ErCo3Si2 (Imma, #74) was studied in DFT (r2SCAN), where its G-modulus equals 121 GPa, its modulus of elasticity in tension equals 299 GPa, its Poisson's ratio equals 0.23, its ρ equals 8.46 g/cm3, its bulk modulus equals 187 GPa and its Ranganathan–Ostoja-Starzewski anisotropy index equals 0.06.
Within DFT (PBEsol), beta-Ag2CdI4 (I-42m, #121) (+2.4% biaxial strain in the (100) plane, other dimensions held) is found to have an E_strain of 3.553 meV atom⁻¹ and an average in-plane stress (tensile positive) of 0.608 GPa.
BaSrCuSi (R3m, #160) was studied in DFT (PBEsol), where its formation energy equals -0.31 eV atom⁻¹.
Ba2HfZrSe6 (Fm-3m, #225) was studied in hybrid DFT (HSE06), where its calculated bandgap energy equals 0.78 eV.
CaPt5P (P4/mmm, #123) was studied in DFT (r2SCAN), where its average volume per atom equals 16.1 Å3/atom.
Within DFT (r2SCAN), La4H7 (P-43m, #215) is found to have a G-modulus of 33 GPa and a modulus of elasticity in tension of 83 GPa.
Within DFT (PBEsol), Ba2BiAsO6 (R-3, #148) (on the lattice of Ba2BiSbO6) is found to have a C33 of 158.9 GPa, a C44 of 50.26 GPa, a polycrystalline Poisson's ratio ν (Hill average) of 0.292, a longitudinal wave velocity of the polycrystalline aggregate of 4.651 km/s, an aggregate shear-wave velocity VS of 2.520 km/s and a Debye temperature from elastic constants of 335.4 K.
The nitrogen vacancy in Zn2AlO2N (Cmc2_1, #36) was studied in r2SCAN with HSE06 band edges (remark: further charges may be stable), where its (+3/+1) CTL above the VBM equals 0.98 eV and its (+3/+1) CTL below the CBM equals 2.33 eV.
Within DFT (r2SCAN), Y2Ir3Ge (R-3m, #166) is found to have an average volume per atom of 17.8 Å3/atom.
Within DFT (r2SCAN), EuVO4 (I41/a) (at 300 K) is found to have a third-order anharmonic force in classically sampled thermal configurations as a percent of the harmonic force of 15, a percentage contribution of four-phonon processes to the scattering of heat-carrying phonons of 3 and an off-diagonal contribution to lattice thermal conductivity in percent of 5.
Within DFT (PBEsol), Sr2RhGa (R3m, #160) is found to have a lowest Γ-point phonon frequency excluding acoustic modes (imaginary reported as negative) of 71.28 1/cm, an ab-plane electron-phonon resistivity at 300 K of 22.86 μΩ·cm, a phonon-induced electrical resistivity in the c direction at 300 K of 33.33 μΩ·cm, an e-ph coupling constant of 0.308 and an electron MFP at 300 K of 8.159 nm.
MoSi2-type OsAl2 was studied in DFT (r2SCAN), where its Os root mean square displacement (1D RMSD) at 298 K equals 0.048 Å and its Al root mean square displacement (1D RMSD) at 298 K equals 0.063 Å.